Computed values

| compound | symmetry | theory | remark | result |
|---|---|---|---|---|
| B1 Nb2 Si1 | R-3m | DFT-PBE | - | cell volume (hexagonal axes, 12 atoms) 175.2 Å³; volume per atom 14.60 Å³ |
| Hf1 Mo2 N2 V1 | Amm2 | DFT-PBEsol | - | unit cell volume (Z = 2) 148.2 Å³ |
| Ir1 Zr2 | I4/mcm | DFT (LDA) | - | conventional cell volume 230.4 Å³; number of formula units Z 4; volume per atom 19.20 Å³ |
| Ni2 Pt1 Ru1 Si4 | Pm | DFT (r2SCAN) | - | cell volume V (8 atoms) 105.3 Å³ |
| Cl6 Tc1 V1 | R3 | r2SCAN+U | - | conventional cell volume (hexagonal axes) 584.9 Å³; number of atoms in the cell 24 |
| As1 Br1 Zn2 | R3m | DFT (LDA) | - | cell volume (hexagonal axes) 282.1 Å³; number of atoms in the cell 12 |
| Li3 Zn1 | P-6m2 | rMS-RPBEl | doubtful: the cell isn't fully relaxed | unit cell volume (4 atoms) 71.54 Å³; volume per atom 17.88 Å³ |
| wakefieldite (YVO4) | - | PBE0 | - | volume of the unit cell 317.8 Å³; number of formula units Z 4 |